First-principles data

At the r2SCAN+U+rVV10 level, NiBiTlCl$_6$ (#149) shows an electron mass (in the ab plane) of 10 m_e and an electron mass (along c) of 9.2 m_e.
At the r²SCAN level, SnV$_2$Ta (#123) shows a calculated band gap of 0.00 eV.
At the r²SCAN level, Au$_2$K$_2$SeS$_3$ (#38) shows a mean distance from S to its 2 nearest neighbours of 2.376 Å.
According to r²SCAN, MoEuH$_5$ (#11) has a nearest neighbours (Mo–H) of 1.77 Å and a nearest neighbours (Eu–H) of 2.42 Å.
According to r²SCAN, SiTeS (#14) has an electronic permittivity of 5.71.
According to r²SCAN, MgMnS2 (R3m) has a volume of 22.1 Å³ per atom.
According to PBEsol, AlInCu$_2$SSe$_3$ (#1) has a volume of 21.8 Å³ per atom.
At the r2SCAN shifted to the HSE06 gap level, BaSr2H6 (Immm) shows a calculated onset above band gap of 1.58 eV, an onset of direct absorption at 10 per μm of 3.96 eV, a direct absorption at 589 nm of 0.00 per μm and an efficiency of an ideal solar cell 0.5 μm thick by direct absorption of 1.0 %.